Simulation summary

## PaSr2K3S6 in C2/m, #12
r2SCAN+rVV10 shifted to the HSE06 gap results
n(589 nm, E ⊥ ab): 2.09
refractive index along the b axis at 589 nm: 2.16
refractive index n_a at 589 nm: 2.16

## InSeF in C2/m, #12, electron carriers
r2SCAN with spin–orbit coupling results
thermoelectric power (TEP) at 300 K with doping of 1e+18 per cubic centimetre: -317 uV/K
thermoelectric power (TEP) at 300 K with doping of 1e+19 per cubic centimetre: -139 uV/K
thermoelectric power (TEP) at 300 K with doping of 1e+20 per cubic centimetre: -38 uV/K